Task: estimate the r2SCAN+rVV10 with HSE06 band edges result for Re substituting for W in WMoS4 (Cmm2) (remark: further charges may be stable).
Answer: ZPL position for hole capture by a center of charge -1 1.20 eV, lattice relaxation energy for hole capture by the -1 charge state 0.17 eV, ⟨ħω⟩ (h⁺ capture, initial q = -1) 25 meV, Huang–Rhys factor S (lower bound, hole capture, q = -1) 6.8, classical barrier for nonradiative hole capture in charge state -1 1.60 eV and emission peak energy for radiative hole capture in charge state -1 1.03 eV

Task: estimate the SCAN result for Zr2TiCu (P4/mmm) ((100)-plane biaxial strain: +1%).
Answer: density of states N(E) averaged over approximately EF ± 0.2 eV 0.764 states/eV per atom and Fermi-surface average of vF 2.931 10⁵ m/s